{"compound": "Cu1 La2 N2", "space_group": "I4/mmm, No. 139", "method": "SOGGA", "conventional cell volume [Å³]": 166.9, "number of formula units Z": 2}
{"compound": "Mo4 Te3", "space_group": "P2_1/m, No. 11", "method": "r²SCAN+rVV10", "conventional cell volume (70 atoms) [Å³]": 1746, "volume per atom [Å³]": 24.95}
{"compound": "Os1 P1 Sc1", "space_group": "Pnma, No. 62", "method": "r2SCAN", "conventional cell volume (12 atoms) [Å³]": 181.4, "volume per atom [Å³]": 15.12}
{"compound": "Cl4 K1 Rb1 Ru1 S2", "space_group": "I-4m2, No. 119", "method": "SCAN+rVV10", "conventional cell volume (Z = 2) [Å³]": 443.8}
{"compound": "Cd1 Mg1 S3 Zn1", "space_group": "Cm, No. 8", "method": "r2SCAN", "conventional cell volume [Å³]": 269.0, "number of formula units Z": 2, "volume per atom [Å³]": 22.42}
{"compound": "C1 Mg1 Zr3", "space_group": "Pm-3m, No. 221", "method": "MACE-MPA-0 (machine-learned potential)", "conventional cell volume (5 atoms) [Å³]": 96.79, "volume per atom [Å³]": 19.36}
{"compound": "MgSO3·5H2O", "space_group": "P1", "method": "r2SCAN", "conventional cell volume [Å³]": 166.0, "number of formula units Z": 1}
{"compound": "PdRh2Te6", "space_group": "C2/m", "method": "r2SCAN", "conventional cell volume (Z = 2) [Å³]": 447.1}
{"compound": "Pd2TiO4", "space_group": "P2/m", "method": "HSEsol", "conventional cell volume [Å³]": 311.4, "number of atoms in the cell": 28, "volume per atom [Å³]": 11.12}
{"compound": "Ni1 Pt2 Zn1", "space_group": "Cmmm, No. 65", "method": "rSCAN", "conventional cell volume (8 atoms) [Å³]": 108.2}
{"compound": "C5 Gd1 Ta2 W2", "space_group": "R-3m, No. 166", "method": "r2SCAN", "conventional cell volume (hexagonal axes, 30 atoms) [Å³]": 346.8, "volume per atom [Å³]": 11.56}
{"compound": "Bi1 Mn1 O2 S1", "space_group": "P4mm, No. 99", "method": "PBE", "conventional cell volume [Å³]": 81.98, "number of atoms in the cell": 5, "volume per atom [Å³]": 16.40}
{"compound": "Au4 Ca1 Sr2 Zn3", "space_group": "P-4m2, No. 115", "method": "r2SCAN", "conventional cell volume [Å³]": 231.5, "number of atoms in the cell": 10}
{"compound": "Nb1 Si4 V1 Zr2", "space_group": "Pmmm, No. 47", "method": "PET-MAD-S 1.6 (machine-learned potential)", "conventional cell volume [Å³]": 130.4, "number of atoms in the cell": 8}
{"compound": "Al2 In1 Y8", "space_group": "Immm, No. 71", "method": "r2SCAN", "conventional cell volume [Å³]": 628.1, "number of formula units Z": 2}
{"compound": "As2 Cu1 U1", "space_group": "P4/nmm, No. 129", "method": "r2SCAN", "conventional cell volume [Å³]": 151.9, "number of atoms in the cell": 8}